Calculated properties

Task: estimate the r2SCAN+rVV10 result for Sn3O2I2 (C2/m, No. 12).
Answer: unit cell volume (14 atoms) 377.5 Å³ and volume per atom 26.97 Å³